Calculated properties

DD-RSH-CAM predicts that a neutral vacancy on the Li sublattice (6-fold site) in Li2CrCl4 (C2/c) (28-site supercell) (remark: not the ground state) has a theoretical E_gap (HOMO-LUMO) of 4.414 eV, a net μ_spin per cell of 15 μB and a largest on-site spin moment of 3.671 μB.
r2SCAN predicts that a substitutional N impurity at the C site in Y2CS (R-3m) (1 out of 7) has a theoretical E_gap (HOMO-LUMO) of 0.000 eV.
PBEsol predicts that P substituting for Se (site 4 of 5) in Ge7SSe5Te (Cm) (1 in 15) has a theoretical E_gap (HOMO-LUMO) of 0.000 eV.
sX-LDA gives a neutral vacancy on the Hf sublattice in HfRh3B (Pm-3m) (35-site supercell) (remark: doubtful: the moment doesn't fit the electron count, so bands are partly filled on this k-mesh) a theoretical E_gap (HOMO-LUMO) of 0.000 eV, a net μ_spin per cell of 4.249 μB and a largest on-site spin moment of 0.362 μB.
DD-RSH-CAM predicts that a substitutional Si impurity at the As site in InAl2P2As (P63mc) (1 out of 8) has a theoretical E_gap (HOMO-LUMO) of 0.000 eV.